DFT results

| formula | space group | case | theory | remark | result |
|---|---|---|---|---|---|
| Y2Cr2C3 | C2/m, monoclinic | - | r2SCAN meta-GGA | - | electrons per atom (filled shells, Y 4d) 2.0; electrons per atom (filled shells, Cr 3d) 4.9; band centre from the Fermi level (filled shells, Cr 3d) -2.47 eV; electrons per atom (filled shells, C 2p) 3.2; band centre from the Fermi level (filled shells, C 2p) -3.18 eV |
| Tl2O6BrCl | R3m, rhombohedral | - | WC | doubtful: it includes the strain energy of another functional's geometry | energy of mixing from TlO3Cl and TlO3Br in the R3m structure 5.448 meV/atom |
| Na4Ga3Si3O12Cl sodalite | - | - | r2SCAN meta-GGA | - | computed least direct gap 4.87 eV |
| Mo2Se3S | P3m1, trigonal | - | r2SCAN+rVV10 and r2SCAN | - | hole Frohlich coupling 0.030; hole polaron binding 1.1 meV; hole polaron mass 0.91 m_e; mean longitudinal polar phonon 36 meV |
| Ca2Ni3PtAs4 | P-4m2, tetragonal | - | r2SCAN meta-GGA | - | elastic constant (C11) 157 GPa; elastic constant (C12) 74.4 GPa; elastic constant (C13) 95.3 GPa; elastic constant (C33) 183 GPa; elastic constant (C44) 37.6 GPa; elastic constant (C66) 21.8 GPa |
| ZrTiTa2Co2 | Cmme | 2 + 2 superlattice | r2SCAN meta-GGA | - | density of states within about 0.4 eV of the Fermi level 1.049 states/eV per atom |
| CuCoGaF6 | P-31c, trigonal | temperature: 300 K | r2SCAN+U | - | frequency below which heat is carried (50%) 59 cm-1; frequency below which heat is carried (90%) 255 cm-1 |
| AgAlSiO4 | I-4, tetragonal | - | r2SCAN meta-GGA | - | rms displacement at 298 K (Ag, c) 0.146 Å; rms displacement at 298 K (Ag, perpendicular to c) 0.110 Å; rms displacement at 298 K (Al, c) 0.082 Å; rms displacement at 298 K (Al, perpendicular to c) 0.076 Å; rms displacement at 298 K (Si, c) 0.079 Å; rms displacement at 298 K (Si, perpendicular to c) 0.077 Å |
| Mn2Pd | Immm, orthorhombic | - | r2SCAN meta-GGA | - | net magnetic moment 0.00 μB/atom |
| Cr5Mn | - | (100) film, about 13 Å thick ({100} on the underlying cubic axes) | DFT (PBEsol) | doubtful | density of states within about 0.2 eV of the Fermi level 0.945 states/eV per atom; spin polarisation near the Fermi level 13.61 %; largest spin moment on one atom 2.290 μB |
| MgGa3Sn | Pmmn, orthorhombic | - | r2SCAN meta-GGA | - | electrons per atom (filled shells, Sn 5p) 2.3; band centre from the Fermi level (filled shells, Sn 5p) -3.14 eV |
| CuInZrSe3 | Cmcm, orthorhombic | H_i, under the most favorable growth conditions for the defect | r2SCAN with HSE06 band edges | - | formation energy with Fermi level in mid gap 1.65 eV |
| Sc6Ga2CO | Fm-3m | - | r2SCAN meta-GGA | - | field gradient Vzz (O) 0.00 ×10²¹ V/m² |
| BiNb4Se8 | Imm2 | - | r2SCAN meta-GGA | - | field gradient Vzz (Bi) -9.34 ×10²¹ V/m²; field gradient's asymmetry (Bi) 0.81; quadrupole coupling size (Bi) 95.3 MHz; highest NQR line (Bi) 15.0 MHz |
| (100)-oriented In4S3Se3 surface | C2, monoclinic | film thickness 4.9 Å | TM | - | surface electron affinity 5.11 eV |
| EuB4O7 (europium(II) tetraborate) | Pmn2_1, orthorhombic | - | r2SCAN+U | - | Curie temperature 0.88 K; exchange stiffness 0.01 pJ/m |
| Na2CdSTe | P3m1 | (11-20) surface, 4.6 Å film | DFT (PBEsol) | - | surface electron affinity 2.42 eV |
| Na3U4O12 | R-3, rhombohedral | - | r2SCAN+U | - | energy above hull 11 meV/atom; density 7.11 g/cm³ |
| NaLa2TaO6 | R3, rhombohedral | - | DFT (PBEsol) | - | static dielectric constant 20.0 |
| MgPd2PtO6 | Cmmm, orthorhombic | - | r2SCAN meta-GGA | - | shear modulus 72.2 GPa; Young's modulus 193 GPa; Poisson ratio 0.34; density 7.93 g/cm³; hydrostatic bulk modulus 195 GPa; universal anisotropy index 1.3 |
| Sc2WN4 | Fmm2, orthorhombic | - | r2SCAN meta-GGA | - | density 6.33 g/cm³; cohesive energy 6.39 eV/atom |
| AlV2O4 | I4_1/amd, tetragonal | - | r2SCAN+U | - | largest atomic moment 1.82 μB; lead of parallel spins over the best other order -194 meV per magnetic atom |
| (001)-oriented Mg3Ag7Hg2 surface | C2/m, monoclinic | - | r2SCAN meta-GGA | - | surface energy 0.93 J/m2 |
| Na2CdGe2Se6 | Cc, monoclinic | - | HSE06 hybrid DFT | - | computed band gap 2.47 eV |
| Sc8CP3S3 | R-3m, rhombohedral | - | r2SCAN meta-GGA | - | permittivity at 633 nm (ε1) 4.5; permittivity at 633 nm (ε2) 3.6 |
| MgB2C2 | Pnnm, orthorhombic | at a pressure of 10 GPa | HSE06 hybrid DFT | - | computed smallest direct gap 2.613 eV |
| RuAsP | Pmn2_1, orthorhombic | - | r2SCAN meta-GGA | without LO-TO splitting | highest zone-center phonon frequency 453 cm-1 |
| VGa2Al | I-4m2, tetragonal | - | r2SCAN+rVV10 | - | bulk modulus 136 GPa |
| Li4OsTcO6 | C2 | - | r2SCAN meta-GGA | - | hole mass (along b) 19 m_e; hole mass (at 14° from the normal to the ab plane) 27 m_e |
| Fe9O10 | P-1, triclinic | - | r2SCAN+U | - | computed least direct gap 1.30 eV |
| Ca3N2 (calcium nitride) | P-3m1, trigonal | under biaxial strain of -1.2% in the (10-10) plane | r2SCAN meta-GGA | - | volume 17.0 Å³/atom |
| (010)-oriented PbSn5Te6 surface | C2/m, monoclinic | film thickness 6.7 Å | SCAN | doubtful: it includes the strain energy of another functional's geometry | surface energy 0.48 J/m2 |